lanthanum hexaboride (Pm-3m) was studied in DFT-r2SCAN, where its unit cell volume (7 atoms) equals 71.61 Å³. Within DFT-PBEsol, Cs2CdSnTeSe3 (Cm) is found to have a unit cell volume of 541.7 Å³, a number of atoms in the cell of 16 and a volume per atom of 33.86 Å³. Within r²SCAN+rVV10, ZnGa2GeAs4 (I-42m) is found to have a unit cell volume of 358.1 Å³ and a number of formula units Z of 2. Mg2LaZnAs3 (P6_3/mmc) was studied in DFT-r2SCAN, where its unit cell volume (14 atoms) equals 345.1 Å³. Within DFT-PBEsol, TiNi6P4 (P-6m2) is found to have a unit cell volume (11 atoms) of 125.2 Å³ and a volume per atom of 11.38 Å³. Within PET-OMat-S (machine-learned potential), Pd3Au3Ag3In5Sn (R3) is found to have a unit cell volume (hexagonal axes) of 937.4 Å³, a number of atoms in the cell of 45 and a volume per atom of 20.83 Å³. Sc6FeTe2 (P-62m) was studied in DFT-r2SCAN, where its unit cell volume equals 198.4 Å³ and its number of atoms in the cell equals 9. Within PET-MAD-S 1.6+D3(BJ) (machine-learned potential), Hf2Ti2SnS10 (C2/m) is found to have a unit cell volume of 636.0 Å³, a number of atoms in the cell of 30 and a volume per atom of 21.20 Å³. InAlAsBi (Pmm2) was studied in PET-OMAD-S (machine-learned potential), where its unit cell volume equals 119.1 Å³, its number of formula units Z equals 1 and its volume per atom equals 29.78 Å³. Within DFT-r2SCAN, CrAmOS2 (C2/m) is found to have a unit cell volume (Z = 4) of 330.6 Å³. Mg5FeGe3 (C2/m) was studied in DFT-r2SCAN, where its unit cell volume equals 739.4 Å³, its number of formula units Z equals 4 and its volume per atom equals 20.54 Å³. ZrO(ClO2)2 (P4bm) was studied in r²SCAN+rVV10, where its unit cell volume (Z = 2) equals 279.8 Å³. Within PET-MAD-S 1.6 (machine-learned potential), Ga4Sb3As (P-43m) is found to have a unit cell volume of 218.5 Å³ and a number of atoms in the cell of 8. Within PBE+D3(BJ), zinc-blende GaP (F-43m) is found to have a unit cell volume (Z = 4) of 164.3 Å³. Within PET-OMAD-S (machine-learned potential), Ge7Sn (P3m1) is found to have a unit cell volume (8 atoms) of 193.8 Å³. Within DFT-HSE06, Hf2PtSi2 (C2/m) is found to have a unit cell volume (20 atoms) of 332.6 Å³. Within r²SCAN+rVV10, ZnAu2Br4 (I-42m) is found to have a unit cell volume of 393.8 Å³ and a number of atoms in the cell of 14. Within DFT-HSE06, In4NAs2P (R3m) is found to have a unit cell volume (hexagonal axes, Z = 3) of 583.2 Å³ and a volume per atom of 24.30 Å³. Within DFT-PBEsol, Ir4Pt (I4/m) is found to have a unit cell volume (10 atoms) of 142.6 Å³. Within OFR2, MnCo3 (Pm-3m) (remark: doubtful) is found to have a unit cell volume of 41.81 Å³ and a number of atoms in the cell of 4. Hf5In3 (P4/mmm) was studied in DFT-r2SCAN, where its unit cell volume equals 174.8 Å³, its number of atoms in the cell equals 8 and its volume per atom equals 21.85 Å³. Nb4CN3 (Pmmm) was studied in DFT-PBEsol, where its unit cell volume equals 85.02 Å³ and its number of atoms in the cell equals 8. Within MACE-MPA-0 (machine-learned potential), Zn2GaIn3O8 (R-3m) is found to have a unit cell volume (hexagonal axes) of 530.0 Å³, a number of atoms in the cell of 42 and a volume per atom of 12.62 Å³. Within r²SCAN+rVV10, MoTe2O7 (Pmn2_1) is found to have a unit cell volume of 309.0 Å³ and a number of atoms in the cell of 20.